Computed values

Compound, Symmetry, Method, Remark, Result
Ca2NiRh4B4, Fmmm, r2SCAN, -, elastic stiffness constant C44 89.5 GPa; elastic stiffness constant C55 92.3 GPa; elastic stiffness constant C66 77.5 GPa
orthorhombic Pt2MoW, "Pmm2, No. 25", r2SCAN, -, elastic stiffness constant C44 149 GPa; elastic stiffness constant C55 132 GPa; elastic stiffness constant C66 122 GPa
WTeCl9, P-1, r2SCAN+U+rVV10, -, elastic stiffness constant C11 24.2 GPa; elastic stiffness constant C12 8.9 GPa; elastic stiffness constant C13 6.3 GPa; elastic stiffness constant C22 21.9 GPa; elastic stiffness constant C23 10.7 GPa; elastic stiffness constant C33 24.5 GPa
Ca4(CN2)N2, Pnma, r2SCAN, -, elastic stiffness constant C11 160 GPa; elastic stiffness constant C12 35.7 GPa; elastic stiffness constant C13 57.7 GPa; elastic stiffness constant C22 148 GPa; elastic stiffness constant C23 43.2 GPa; elastic stiffness constant C33 84.7 GPa
tetragonal ZnCuV, "I4mm, No. 107", r2SCAN, -, elastic stiffness constant C11 194 GPa; elastic stiffness constant C12 68.3 GPa; elastic stiffness constant C13 112 GPa; elastic stiffness constant C33 185 GPa; elastic stiffness constant C44 115 GPa; elastic stiffness constant C66 45.7 GPa
Zr2CoGe2, C2/m, r2SCAN, -, elastic stiffness constant C44 93.9 GPa; elastic stiffness constant C55 85.8 GPa; elastic stiffness constant C66 97.1 GPa; elastic stiffness constant C15 -4.0 GPa; elastic stiffness constant C25 7.1 GPa; elastic stiffness constant C35 9.9 GPa
NdPt5, P6/mmm, r2SCAN, -, elastic stiffness constant C11 297 GPa; elastic stiffness constant C12 149 GPa; elastic stiffness constant C13 138 GPa; elastic stiffness constant C33 369 GPa; elastic stiffness constant C44 73.4 GPa
triclinic C2H7GdO8S, "P-1, No. 2", r2SCAN+rVV10, -, elastic stiffness constant C24 1.2 GPa; elastic stiffness constant C25 7.4 GPa; elastic stiffness constant C26 -1.8 GPa; elastic stiffness constant C34 0.5 GPa; elastic stiffness constant C35 1.9 GPa; elastic stiffness constant C36 -1.6 GPa
tetragonal TaZr, "P4/nmm, No. 129", r2SCAN, -, elastic stiffness constant C11 197 GPa; elastic stiffness constant C12 83.6 GPa; elastic stiffness constant C13 97.5 GPa; elastic stiffness constant C33 162 GPa; elastic stiffness constant C44 53.3 GPa; elastic stiffness constant C66 52.1 GPa
CsMgI3, P63/mmc, r2SCAN+rVV10, -, elastic stiffness constant C11 30.4 GPa; elastic stiffness constant C12 9.9 GPa; elastic stiffness constant C13 5.2 GPa; elastic stiffness constant C33 36.3 GPa; elastic stiffness constant C44 0.8 GPa
orthorhombic WScB3, "Cmcm, No. 63", r2SCAN, -, elastic stiffness constant C44 244 GPa; elastic stiffness constant C55 258 GPa; elastic stiffness constant C66 263 GPa
NaCrF4, P21/c, r2SCAN+U, -, elastic stiffness constant C11 67.4 GPa; elastic stiffness constant C12 38.1 GPa; elastic stiffness constant C13 25.1 GPa; elastic stiffness constant C22 99.6 GPa; elastic stiffness constant C23 21.8 GPa; elastic stiffness constant C33 137 GPa
LiSr2ReO6, I4/m, r2SCAN, -, elastic stiffness constant C16 5.7 GPa
RbCeTe2, R-3m, r2SCAN+rVV10, -, elastic stiffness constant C11 53.4 GPa; elastic stiffness constant C12 15.4 GPa; elastic stiffness constant C13 19.4 GPa; elastic stiffness constant C33 43.5 GPa; elastic stiffness constant C44 19.9 GPa; elastic stiffness constant C14 8.9 GPa
wurtzite-derived MnGeN2, -, r2SCAN and HSE06, -, elastic stiffness constant C44 70.9 GPa; elastic stiffness constant C55 63.7 GPa; elastic stiffness constant C66 76.9 GPa
monoclinic AlW3V2, "C2/m, No. 12", r2SCAN, -, elastic stiffness constant C11 350 GPa; elastic stiffness constant C12 176 GPa; elastic stiffness constant C13 174 GPa; elastic stiffness constant C22 393 GPa; elastic stiffness constant C23 147 GPa; elastic stiffness constant C33 361 GPa
SrPd2Ga, R-3m, r2SCAN, -, elastic stiffness constant C11 144 GPa; elastic stiffness constant C12 59.5 GPa; elastic stiffness constant C13 60.9 GPa; elastic stiffness constant C33 168 GPa; elastic stiffness constant C44 30.6 GPa; elastic stiffness constant C14 1.6 GPa
orthorhombic InMg2N, "Cmcm, No. 63", r2SCAN, elastically unstable, elastic stiffness constant C44 62.9 GPa; elastic stiffness constant C55 53.5 GPa; elastic stiffness constant C66 -0.9 GPa
orthorhombic AgY2Se, "Cmcm, No. 63", r2SCAN, -, elastic stiffness constant C44 36.3 GPa; elastic stiffness constant C55 58.1 GPa; elastic stiffness constant C66 17.7 GPa
Lu3Y13O24, P1, r2SCAN, -, elastic stiffness constant C45 9.3 GPa; elastic stiffness constant C46 0.2 GPa; elastic stiffness constant C56 0.2 GPa
triclinic Zr9LaO20, "P1, No. 1", r2SCAN, -, elastic stiffness constant C24 31.2 GPa; elastic stiffness constant C25 -1.1 GPa; elastic stiffness constant C26 -23.7 GPa; elastic stiffness constant C34 -19.0 GPa; elastic stiffness constant C35 43.7 GPa; elastic stiffness constant C36 -11.7 GPa
monoclinic Sc4AsTe2Se, "P2/m, No. 10", r2SCAN, -, elastic stiffness constant C44 59.6 GPa; elastic stiffness constant C55 58.8 GPa; elastic stiffness constant C66 47.5 GPa; elastic stiffness constant C15 -18.5 GPa; elastic stiffness constant C25 18.4 GPa; elastic stiffness constant C35 -0.3 GPa
Cu2ZrS3, C2/m, r2SCAN, -, elastic stiffness constant C11 125 GPa; elastic stiffness constant C12 44.9 GPa; elastic stiffness constant C13 44.3 GPa; elastic stiffness constant C22 130 GPa; elastic stiffness constant C23 37.9 GPa; elastic stiffness constant C33 71.0 GPa
CoSiO3, Pbca, r2SCAN+U, -, elastic stiffness constant C44 60.8 GPa; elastic stiffness constant C55 71.8 GPa; elastic stiffness constant C66 65.6 GPa
monoclinic SnGeOF2, "C2/m, No. 12", r2SCAN+rVV10, -, elastic stiffness constant C46 2.4 GPa
SrVF6, P-1, r2SCAN+U, -, elastic stiffness constant C44 31.1 GPa; elastic stiffness constant C55 32.4 GPa; elastic stiffness constant C66 24.8 GPa; elastic stiffness constant C14 4.2 GPa; elastic stiffness constant C15 -2.4 GPa; elastic stiffness constant C16 -1.5 GPa
NP-SnPdLa, -, r2SCAN, -, elastic stiffness constant C11 115 GPa; elastic stiffness constant C12 48.6 GPa; elastic stiffness constant C13 60.4 GPa; elastic stiffness constant C22 129 GPa; elastic stiffness constant C23 79.3 GPa; elastic stiffness constant C33 108 GPa
rhombohedral Ti3NiS6, "R-3, No. 148", r2SCAN, -, elastic stiffness constant C15 -8.6 GPa
monoclinic InAg, "P2_1/m, No. 11", r2SCAN, -, elastic stiffness constant C44 25.3 GPa; elastic stiffness constant C55 6.9 GPa; elastic stiffness constant C66 18.4 GPa; elastic stiffness constant C15 3.1 GPa; elastic stiffness constant C25 -3.2 GPa; elastic stiffness constant C35 3.1 GPa
rhombohedral VCrIn2O6, "R3, No. 146", r2SCAN+U and HSE06, -, elastic stiffness constant C15 -13.0 GPa
La3Sc5O12, Ia-3d, r2SCAN, -, elastic stiffness constant C11 231 GPa; elastic stiffness constant C12 86.6 GPa; elastic stiffness constant C44 57.0 GPa
tetragonal Au2Tb5Sb, "I4/mcm, No. 140", r2SCAN, -, elastic stiffness constant C11 102 GPa; elastic stiffness constant C12 52.4 GPa; elastic stiffness constant C13 56.5 GPa; elastic stiffness constant C33 90.1 GPa; elastic stiffness constant C44 40.2 GPa; elastic stiffness constant C66 20.0 GPa